Q: What does r2SCAN+SOC give for electrons in TbIr3B2 (P6/mmm) (remark: The undoped crystal's own electrons and holes change the coefficient by 10 μV/K or more up to 10²¹ per cm³ at 300 K, up to 10²¹ at 600 K and up to 10²¹ at 900 K, and the second set's often at heavier doping and lower temperature too. Those values hang on the overlap, and on giving electrons and holes the same relaxation time. r2SCAN can close a real gap. In the DFT code and without spin-orbit coupling, HSE06 gives these bands no gap)?
A: The thermopower S with 1e+18 carriers/cm³ at 300 K is -11 μV/K, the thermopower S with 1e+19 carriers/cm³ at 300 K is -11 μV/K, the thermopower S with 1e+20 carriers/cm³ at 300 K is -11 μV/K and the thermopower S with 1e+21 carriers/cm³ at 300 K is -13 μV/K.

Task: estimate the r2SCAN+rVV10 result for amorphous AsSbSe (atomic ratio As:Sb:Se = 17:50:33) (remark: a learned potential made the glass).
Answer: constant-volume specific heat (harmonic approximation, 500 K) 0.247 kJ/(kg K) and constant-volume specific heat (harmonic approximation, 600 K) 0.248 kJ/(kg K)

Task: estimate the r2SCAN meta-GGA result for a vanadium dopant on a tantalum site (site 1 of 2) in 4Hb-tantalum disulfide (1-in-12 replacement) (remark: doubtful: it includes the strain energy of another functional's geometry).
Answer: substitution energy 0.03 eV

Q: What does r2SCAN+rVV10 give for orthorhombic Sr7Bi3N2 (Cmmm)?
A: The σ_abs/V for a small spherical nanoparticle in water at λ = 400–700 nm is 7.6 μm²/μm³ and the σ_abs/V for a small spherical nanoparticle in water at λ = 700–1350 nm is 5.3 μm²/μm³.

Task: estimate the r2SCAN meta-GGA result for orthorhombic ZrNb14W (Cmmm).
Answer: σ_abs/V for a small spherical nanoparticle in water at λ = 400–700 nm 13 μm²/μm³ and σ_abs/V for a small spherical nanoparticle in water at λ = 700–1350 nm 4.4 μm²/μm³

Q: What does PET-OMAD-S (machine-learned potential) give for cubic V4FeW3 (Im-3m)?
A: The lowest zone-centre optic mode frequency (negative when imaginary) is 137.7 cm⁻¹.

Task: estimate the r2SCAN meta-GGA result for CuAlTeS (Cc) (remark: signs depend on the cell's orientation).
Answer: electronic term of the EO tensor element r53 1.04 pm/V, electronic term of the EO tensor element r42 -0.55 pm/V, electronic term of the EO tensor element r31 1.04 pm/V and electronic term of the EO tensor element r23 -0.54 pm/V

Q: What does HSE06 hybrid DFT give for a neutral vacancy on the carbon sublattice (site 3 of 3) in monoclinic HfTi3Mo4C8 (P2/m) (32-atom host supercell, chemical potentials taken from the elemental phases) (remark: doubtful: it includes the strain energy of another functional's geometry)?
A: The formation energy is -0.41 eV.

Q: What does r2SCAN with HSE06 band edges give for Cl on S's site in RbPt2S3 (R-3m) (in the growth that favours it most)?
A: The E_form (EF at midgap) is 2.19 eV.

Q: What does r2SCAN meta-GGA give for FePt2Cu (P4/mmm)?
A: The volumetric mass density is 15.46 g cm⁻³, the energy relative to competing phases is 21 meV per atom, the atomization energy per atom is 5.29 eV per atom and the density of states at the Fermi level is 0.29 per eV per atom.
When FePt2Cu (P4/mmm) is measured, the density is 14.9 g/cm³ (tulameenite).

Q: What does HSE06 hybrid DFT give for S on Ti's site in amorphous TiO2 (remark: this method missed its lab check; a learned potential made the glass)?
A: The trap level σ over sites (vertical transition 0 → +1, energies from Ev) is 0.23 eV.

Q: What does r2SCAN+rVV10 give for the (1 1 4) face of tetragonal GaPb2Sb (I-42d)?
A: The surface energy per unit area is 0.55 J m⁻².

Task: estimate the r2SCAN meta-GGA result for monoclinic Ge3C4 (C2/m).
Answer: formation energy from the elements 0.56 eV per atom

Q: What does r2SCAN+rVV10 give for orthorhombic AcSeCl (Pnma)?
A: The Vzz(Ac) is 3.90 ×10²¹ V/m², the Ac quadrupolar asymmetry parameter ηQ is 0.25, the Vzz(Se) is -5.61 ×10²¹ V/m², the Se quadrupolar asymmetry parameter ηQ is 0.04, the Vzz(Cl) is 3.78 ×10²¹ V/m² and the Cl quadrupolar asymmetry parameter ηQ is 0.14.

Task: estimate the r2SCAN meta-GGA result for a neutral O vacancy in La7Cu6RhO21 (R-3).
Answer: change in net magnetic moment per vacancy 0.00 μB

Task: estimate the r2SCAN+rVV10 result for orthorhombic Mg22SnTe24 (Amm2).
Answer: shear elastic modulus 13 GPa and Young modulus 34 GPa

Task: estimate the HSE06 hybrid DFT result for tetragonal Cs2NbSCl5 (I4mm).
Answer: computed Eg 3.00 eV

Task: estimate the r2SCAN meta-GGA result for cubic Pr3Sn (Pm-3m) (remark: metallic, and in good metals electrons carry most of the heat).
Answer: Pugh's ratio B/G 1.92, longitudinal speed of sound 3.33 km/s, S-wave velocity VS 1.85 km/s, average sound velocity 2.06 km/s, characteristic Debye temperature Θ 195 K and minimum lattice thermal conductivity 0.40 W m-1 K-1

Q: What does GFN1-xTB (tight binding) give for Ge5Si3 (Pm) (+3.6% biaxial strain in the (001) plane)?
A: The strain energy per atom is 25.29 meV per atom and the direction-averaged in-plane stress σip (positive for tension) is 4.475 GPa.

Q: What does r2SCAN+rVV10 give for triclinic C20H26FNO2 (P1)?
A: The Vzz(N) is -8.79 ×10²¹ V/m², the N quadrupolar asymmetry parameter ηQ is 0.17, the magnitude of the N quadrupole coupling constant is 4.35 MHz, the highest N NQR frequency is 3.44 MHz, the Vzz(F) is 30.4 ×10²¹ V/m² and the F quadrupolar asymmetry parameter ηQ is 0.03.

Task: estimate the r2SCAN+rVV10 result for monoclinic Sr8AsN4 (C2/m).
Answer: Sr 4d contribution to N(EF) in states per eV per Sr atom 0.090, As 4s contribution to N(EF) in states per eV per As atom 0.014, As 4p contribution to N(EF) in states per eV per As atom 0.21 and N 2p contribution to N(EF) in states per eV per N atom 0.048

Q: What does r2SCAN+rVV10 give for rhombohedral BiAlO3 (R-3) (600 K)?
A: The frequency below which phonons contribute 50% of κL in 100 nm grains is 64 cm⁻¹ and the frequency below which phonons contribute 90% of κL in 100 nm grains is 337 cm⁻¹.

Task: estimate the r2SCAN meta-GGA result for orthorhombic Nd3Cu4Si4 (Immm).
Answer: volumetric mass density 6.54 g cm⁻³, energy relative to competing phases -8 meV per atom and density of states at the Fermi level 0.38 per eV per atom

Q: What does r2SCAN meta-GGA give for orthorhombic Ca4PdGe3 (Pmm2)?
A: The Bader partial charge averaged over Ca sites is 1.36 e, the Bader partial charge averaged over Pd sites is -1.51 e and the Bader partial charge averaged over Ge sites is -1.30 e.